Computed values

monoclinic BaBiO3 (C2/m), O-site N, 8j position, fractional coordinates 0.04, 0.26, 0.3, at the defect's most favourable allowed chemical potentials by r²SCAN with HSE06 band edges (remark: further charges may be stable) -> formation energy with Fermi level in mid gap 3.76 eV